MnTaO4 (No. 2) was studied in r2SCAN+U, where its first-neighbor distance r(Ta–O) equals 1.89 angstrom and its first-neighbor distance r(Mn–O) equals 1.90 angstrom.

Within r2SCAN+U, ZnMnF5 (No. 14) is found to have a first-neighbor distance r(Mn–F) of 1.81 angstrom and a first-neighbor distance r(Zn–F) of 1.97 angstrom.

YSn (No. 63) was studied in r2SCAN meta-GGA, where its shortest Sn–Sn bond length equals 3.02 angstrom and its first-neighbor distance r(Y–Sn) equals 3.11 angstrom.

RbGeSbSe3 (No. 11) was studied in r2SCAN+rVV10, where its first-neighbor distance r(Ge–Se) equals 2.46 angstrom, its first-neighbor distance r(Sb–Se) equals 2.77 angstrom and its first-neighbor distance r(Rb–Se) equals 3.46 angstrom.